First-principles data

C12H7BrCl2O3S in P-1 by HSE => calculated band gap 4.3 eV
δ-Cu₇In₃ by r²SCAN => unscreened plasma energy of free electrons 4.96 eV, least unscreened plasma energy over polarisations 4.42 eV, lowest plasmon 12.60 eV, plasmonic quality −ε1/ε2 at 633 nm 0.44, sunlight absorbed by an opaque piece 28 %, daylight through a 10 nm film 17 %
C15H14N2 in Fdd2 by HSE => calculated band gap 2.9 eV
glassy iron-cobalt-hafnium (76 at.% Fe, 14 at.% Co and 10 at.% Hf) by r²SCAN (remark: a learned potential made the glass) => density 8.911 g/cm³, mean coordination 12.7, mean bond length 2.637 Å, formation energy 0.0421 eV/atom
ThHf₂O₆ (thorium hafnium oxide) in P2₁/c, No. 14 by HSE => calculated band gap 5.8 eV
Zr4GaC3 in P63/mmc by r²SCAN => permittivity at 633 nm (ε1) 1.9, permittivity at 633 nm (ε2) 18
Mg₂OSe in Pmmn, No. 59, point defect N_Se, at the allowed chemical potentials that minimize its formation energy by r2SCAN with HSE06 band edges (remark: further charges may be stable) => formation energy with Fermi level in mid gap 1.64 eV
BiCu₇O₁₂ (bismuth copper oxide) in Im3̄, No. 204 by r²SCAN => largest spin moment within a sphere 0.76 μB, best other order less best altermagnet -66 meV per magnetic atom
Nb9Te8 in P1 by r²SCAN => plasma frequency 1.16 eV, rms Fermi velocity 1.56 ×10⁵ m/s, resistivity times mean free path 61.7 ×10⁻¹⁶ Ω m², lowest plasma frequency 0.63 eV, highest plasma frequency 1.53 eV, resistivity times mean free path along best axis 36.6 ×10⁻¹⁶ Ω m²
Nb-Mo-Fe compound NbMoFe₄ in F4̄3m, No. 216 by r2SCAN+SOC => orbital moments (spins along a, Nb) -0.002 μB, orbital moments (spins along a, Mo) -0.021 μB, orbital moments (spins along a, Fe) 0.037 μB
γ-tantalum oxynitride by r²SCAN => mean phonon frequency (Ta) 177 cm-1, mean phonon frequency (O) 419 cm-1, mean phonon frequency (N) 555 cm-1
CsIn2ClBr2 in I4/mmm by HSE => lowest optical phonon at the zone centre (negative if imaginary) -35.61 cm⁻¹
Co2AgAl in P3m1, +2% uniaxial strain along [1-100] by EAM (force field) => volume 14 Å³ per atom
ZnTiN₂ (zinc titanium nitride) in I4̄2d, No. 122, sheared by +1.12% between the [001] and [100] axes by GGA-PBEsol => lowest optical phonon at the zone centre (negative if imaginary) 151.8 cm⁻¹, mean electronic relative permittivity 8.204, long-wavelength refractive index (mean over directions) 2.864
CaSSbSc in P4/nmm, No. 129 by r²SCAN => volume 24 Å³ per atom
Cu₃MoO₆ (copper molybdenum oxide) in R3c, No. 161 by r²SCAN => density 5.75 g/cm³, energy above competing phases 70 meV/atom, cohesive energy 4.66 eV/atom